| Compound | Space group | Theory | Result |
|---|---|---|---|
| La2In5Ga | Amm2, no. 38 | r²SCAN | shear modulus 29.6 GPa; Young's modulus 75.6 GPa; Poisson ratio 0.28; density 7.28 g/cm³; hydrostatic bulk modulus 56.7 GPa; universal anisotropy index 0.68 |
| CuSiO3 | Pmma, no. 51 | r2SCAN+U | shear modulus 29 GPa; Young's modulus 73 GPa |
| In2TeSe4 | C2/m, no. 12 | r2SCAN+rVV10 | shear modulus 13 GPa; Young's modulus 33 GPa |
| La2MgPd4P3 | P-4m2, no. 115 | r²SCAN | shear modulus 38.0 GPa; Young's modulus 103 GPa; Poisson ratio 0.35; density 7.37 g/cm³; hydrostatic bulk modulus 114 GPa; universal anisotropy index 0.80 |